Formula  Space group  Functional  3p-projected electron count per S site in the occupied bands  S 3p-band center vs. VBM (occupied states) [eV]
C₃₀H₃₂N₆NiO₄P₂S₄  P1̄, #2  r2SCAN+rVV10  4.6  -2.26